Simulation summary

glassy (SiO₂)₀.₈₉(MgO)₀.₁₁
functional: r2SCAN+rVV10
remark: a learned potential made the glass
mass density (ρ): 2.31 g cm⁻³

Hf4Sn2Bi5Sb in Fmm2
functional: DFT (PBEsol)
polycrystalline longitudinal elastic wave velocity vl: 3.477 km/s
shear sound speed (polycrystalline): 1.881 km/s
elastic Debye temperature θD: 214.2 K

hexagonal GeSb₄Te₇ in P3̄m1, No. 164, +3% shear, axes [0001] and [11̄00]
functional: HSE06 hybrid DFT
calculated band-gap energy: 0.5 eV
measured: GeSb4Te7 (amorphous): optical gap = 0.5 eV (film, optical transmission)

Nb5Ru4Si4 in I4/m
functional: r2SCAN meta-GGA
R at λ = 450 nm: 54 %
R at λ = 550 nm: 61 %
R at λ = 633 nm: 61 %
R at λ = 650 nm: 60 %